Calculated properties

r²SCAN gives Hf4SnS8 [R-3m] a Hf 5d partial density of states at the Fermi level per eV per Hf atom of 0.82, a Sn 5s partial density of states at the Fermi level per eV per Sn atom of 0.021, a Sn 5p partial density of states at the Fermi level per eV per Sn atom of 0.11 and a S 3p partial density of states at the Fermi level per eV per S atom of 0.096.

r²SCAN gives Sc2ZnSb [Amm2] a Sc 3d partial density of states at the Fermi level per eV per Sc atom of 1.11, a Zn 3d partial density of states at the Fermi level per eV per Zn atom of 0.016, a Sb 5s partial density of states at the Fermi level per eV per Sb atom of 0.005 and a Sb 5p partial density of states at the Fermi level per eV per Sb atom of 0.060.

r²SCAN predicts that Sr2RhIrN2 [Pmmm] has a Sr 4d partial density of states at the Fermi level per eV per Sr atom of 0.14, a Rh 4d partial density of states at the Fermi level per eV per Rh atom of 0.55, an Ir 5d partial density of states at the Fermi level per eV per Ir atom of 0.44 and a N 2p partial density of states at the Fermi level per eV per N atom of 0.23.

r²SCAN predicts that Ta4Cr2Ge3C3 [C2/c] has a Ta 5d partial density of states at the Fermi level per eV per Ta atom of 0.50, a Cr 3d partial density of states at the Fermi level per eV per Cr atom of 0.97, a Ge 4s partial density of states at the Fermi level per eV per Ge atom of 0.029, a Ge 4p partial density of states at the Fermi level per eV per Ge atom of 0.26 and a C 2p partial density of states at the Fermi level per eV per C atom of 0.094.

r²SCAN gives Pd8AgAl2 [Immm] a Pd 4d partial density of states at the Fermi level per eV per Pd atom of 0.36, an Ag 4d partial density of states at the Fermi level per eV per Ag atom of 0.11 and an Al 3p partial density of states at the Fermi level per eV per Al atom of 0.31.

r²SCAN gives LaPtP [P63/mmc] a La 5d partial density of states at the Fermi level per eV per La atom of 0.45, a La 4f partial density of states at the Fermi level per eV per La atom of 0.047, a Pt 5d partial density of states at the Fermi level per eV per Pt atom of 0.10 and a P 3p partial density of states at the Fermi level per eV per P atom of 0.12.

r²SCAN predicts that Co3Ni3Cu [P63/m] has a Co 3d partial density of states at the Fermi level per eV per Co atom of 0.89, a Ni 3d partial density of states at the Fermi level per eV per Ni atom of 0.90 and a Cu 3d partial density of states at the Fermi level per eV per Cu atom of 0.21.

r²SCAN gives CaZrNi10 [Pmmm] a Ca 3d partial density of states at the Fermi level per eV per Ca atom of 0.16, a Zr 4d partial density of states at the Fermi level per eV per Zr atom of 0.47 and a Ni 3d partial density of states at the Fermi level per eV per Ni atom of 0.72.

r²SCAN gives MoCrIr2 [P4/mmm] a Mo 4d partial density of states at the Fermi level per eV per Mo atom of 0.74, a Cr 3d partial density of states at the Fermi level per eV per Cr atom of 0.69 and an Ir 5d partial density of states at the Fermi level per eV per Ir atom of 0.51.

r²SCAN predicts that ZrPdAs [Pmmn] has a Zr 4d partial density of states at the Fermi level per eV per Zr atom of 0.79, a Pd 4d partial density of states at the Fermi level per eV per Pd atom of 0.17, an As 4s partial density of states at the Fermi level per eV per As atom of 0.012 and an As 4p partial density of states at the Fermi level per eV per As atom of 0.064.

r2SCAN+rVV10 predicts that Cu2PdTe6 [P-31m] has a Cu 3d partial density of states at the Fermi level per eV per Cu atom of 0.21, a Pd 4d partial density of states at the Fermi level per eV per Pd atom of 0.23, a Te 5s partial density of states at the Fermi level per eV per Te atom of 0.022 and a Te 5p partial density of states at the Fermi level per eV per Te atom of 0.56.

r²SCAN predicts that La13Zn2 [P-1] has a La 5d partial density of states at the Fermi level per eV per La atom of 1.05, a La 4f partial density of states at the Fermi level per eV per La atom of 0.12 and a Zn 3d partial density of states at the Fermi level per eV per Zn atom of 0.013.

r²SCAN predicts that ScAlGe2 [I4/mmm] has a Sc 3d partial density of states at the Fermi level per eV per Sc atom of 0.39, an Al 3p partial density of states at the Fermi level per eV per Al atom of 0.12, a Ge 4s partial density of states at the Fermi level per eV per Ge atom of 0.046 and a Ge 4p partial density of states at the Fermi level per eV per Ge atom of 0.22.

r2SCAN+rVV10 predicts that Ba2Sc2Sb2As [I4/mmm] has a Ba 5d partial density of states at the Fermi level per eV per Ba atom of 1.08, a Sc 3d partial density of states at the Fermi level per eV per Sc atom of 1.52, a Sb 5s partial density of states at the Fermi level per eV per Sb atom of 0.012, a Sb 5p partial density of states at the Fermi level per eV per Sb atom of 0.086, an As 4s partial density of states at the Fermi level per eV per As atom of 0.004 and an As 4p partial density of states at the Fermi level per eV per As atom of 0.095.

r²SCAN gives Hf3AgN [Cmcm] a Hf 5d partial density of states at the Fermi level per eV per Hf atom of 0.83, an Ag 4d partial density of states at the Fermi level per eV per Ag atom of 0.12 and a N 2p partial density of states at the Fermi level per eV per N atom of 0.046.

r²SCAN predicts that Ba3YbNb2O9 [P-3m1] has a Ba 5d partial density of states at the Fermi level per eV per Ba atom of 0.053, an Yb 5d partial density of states at the Fermi level per eV per Yb atom of 0.18, an Yb 4f partial density of states at the Fermi level per eV per Yb atom of 3.85, a Nb 4d partial density of states at the Fermi level per eV per Nb atom of 0.82 and an O 2p partial density of states at the Fermi level per eV per O atom of 0.032.